Al on Zn's site in Zn2SnSiAs4 [I-4] (site 2a at 0 0 0, in the growth that favours it most) was studied in r2SCAN with HSE06 band edges, where its charge-state +1 formation energy (E_F at the VB maximum) equals -0.41 eV, its charge-state 0 formation energy (E_F at the VB maximum) equals 0.94 eV and its charge-state -1 formation energy (E_F at the VB maximum) equals 2.96 eV. Within r2SCAN with HSE06 band edges, a C atom occupying a N lattice site (CN) in Hf2N2S [Immm, no. 71] (in the growth that favours it most) is found to have a charge-state +3 formation energy (E_F at the VB maximum) of 0.28 eV, a charge-state +2 formation energy (E_F at the VB maximum) of 1.12 eV, a charge-state +1 formation energy (E_F at the VB maximum) of 2.19 eV and a charge-state -1 formation energy (E_F at the VB maximum) of 3.02 eV. A vacant O site (VO) in delafossite silver aluminum oxide [R-3m, no. 166] (in equilibrium with the phases into which the crystal would decompose) was studied in r2SCAN with HSE06 band edges (remark: further charges may be stable), where its charge-state +2 formation energy (E_F at the VB maximum) equals 1.31 eV, its charge-state +1 formation energy (E_F at the VB maximum) equals 2.40 eV and its charge-state 0 formation energy (E_F at the VB maximum) equals 4.03 eV. Within r2SCAN with HSE06 band edges, interstitial H (H_i) in PbTi3O7 [P21/m, no. 11] (in the growth that favours it most) (remark: further charges may be stable) is found to have a charge-state +1 formation energy (E_F at the VB maximum) of -1.25 eV and a charge-state -1 formation energy (E_F at the VB maximum) of 4.70 eV. Within r2SCAN with HSE06 band edges, a vacant Hg site (VHg) in CuHg2AlS4 [I-4, no. 82] (site 2c at 0 0.5 0.25, in the growth that favours it most) is found to have a charge-state +2 formation energy (E_F at the VB maximum) of 2.00 eV, a charge-state +1 formation energy (E_F at the VB maximum) of 2.01 eV, a charge-state 0 formation energy (E_F at the VB maximum) of 1.89 eV, a charge-state -1 formation energy (E_F at the VB maximum) of 2.12 eV and a charge-state -2 formation energy (E_F at the VB maximum) of 2.36 eV. Within r2SCAN+rVV10 with HSE06 band edges, a vacant Ga site (VGa) in CuGa3As2Te2 [P-4m2, no. 115] (site 1d at 0 0 0.5, in the growth that favours it most) (remark: further charges may be stable) is found to have a charge-state -3 formation energy (E_F at the VB maximum) of 2.86 eV. Antisite Ca on the Ga sublattice (CaGa) in CaGa2S4 (calcium thiogallate) [Fddd, no. 70] (site 32h at 0.09 0.3 0.25, in the growth that favours it most) was studied in r2SCAN with HSE06 band edges (remark: further charges may be stable), where its charge-state 0 formation energy (E_F at the VB maximum) equals 2.31 eV and its charge-state -1 formation energy (E_F at the VB maximum) equals 3.31 eV. Within r2SCAN+rVV10 with HSE06 band edges, a Te atom occupying a Sb lattice site (TeSb) in stibnite antimony sulfide (site 4c at 0.03 0.25 0.17, in the growth that favours it most) is found to have a charge-state +1 formation energy (E_F at the VB maximum) of -0.51 eV, a charge-state 0 formation energy (E_F at the VB maximum) of 0.66 eV and a charge-state -1 formation energy (E_F at the VB maximum) of 1.55 eV. A Si atom occupying a Ga lattice site (SiGa) in CuBeGaSe3 [Cm, no. 8] (in the growth that favours it most) was studied in r2SCAN with HSE06 band edges (remark: further charges may be stable), where its charge-state +1 formation energy (E_F at the VB maximum) equals 0.18 eV, its charge-state 0 formation energy (E_F at the VB maximum) equals 1.51 eV and its charge-state -1 formation energy (E_F at the VB maximum) equals 2.76 eV. Within r2SCAN with HSE06 band edges, a Li atom occupying a Be lattice site (LiBe) in SrBe2N2 [I4/mcm, no. 140] (in the growth that favours it most) (remark: further charges may be stable) is found to have a charge-state 0 formation energy (E_F at the VB maximum) of 1.85 eV and a charge-state -1 formation energy (E_F at the VB maximum) of 2.86 eV. Sn on Bi's site in AgBi2Se3Cl [P21/m] (site 2e at 0.19 0.25 0.93, in the growth that favours it most) was studied in r2SCAN+rVV10 with HSE06 band edges, where its charge-state +1 formation energy (E_F at the VB maximum) equals 0.09 eV, its charge-state 0 formation energy (E_F at the VB maximum) equals 0.95 eV and its charge-state -1 formation energy (E_F at the VB maximum) equals 1.01 eV. A N atom occupying an O lattice site (NO) in HfAs8O18 [C2/c, no. 15] (site 8f at 0.05 0.46 0.15, in the growth that favours it most) was studied in r2SCAN with HSE06 band edges, where its charge-state +1 formation energy (E_F at the VB maximum) equals 3.17 eV, its charge-state 0 formation energy (E_F at the VB maximum) equals 4.39 eV and its charge-state -1 formation energy (E_F at the VB maximum) equals 6.05 eV. Ti vacancy in SrCaTi2O6 [Pmc21] (in the growth that favours it most) was studied in r2SCAN with HSE06 band edges, where its charge-state +2 formation energy (E_F at the VB maximum) equals 2.77 eV, its charge-state +1 formation energy (E_F at the VB maximum) equals 4.03 eV, its charge-state 0 formation energy (E_F at the VB maximum) equals 5.29 eV, its charge-state -1 formation energy (E_F at the VB maximum) equals 6.93 eV, its charge-state -2 formation energy (E_F at the VB maximum) equals 8.81 eV and its charge-state -4 formation energy (E_F at the VB maximum) equals 11.03 eV. Within r2SCAN with HSE06 band edges, a vacant O site (VO) in K2NiF4-type C2S (site 4c at 0 0.5 0, in the growth that favours it most) (remark: further charges may be stable) is found to have a charge-state +2 formation energy (E_F at the VB maximum) of -5.64 eV, a charge-state +1 formation energy (E_F at the VB maximum) of -2.34 eV and a charge-state 0 formation energy (E_F at the VB maximum) of 1.35 eV. Within r2SCAN with HSE06 band edges, a Mg atom occupying an In lattice site (MgIn) in YInO3 (yttrium indium oxide) [P63cm, no. 185] (in the growth that favours it most) is found to have a charge-state -1 formation energy (E_F at the VB maximum) of 2.44 eV. A Nb atom occupying a Si lattice site (NbSi) in Be2Si2As3P [C2, no. 5] (in the growth that favours it most) was studied in r2SCAN with HSE06 band edges, where its charge-state +1 formation energy (E_F at the VB maximum) equals 2.08 eV, its charge-state 0 formation energy (E_F at the VB maximum) equals 2.56 eV, its charge-state -1 formation energy (E_F at the VB maximum) equals 3.80 eV and its charge-state -2 formation energy (E_F at the VB maximum) equals 6.20 eV.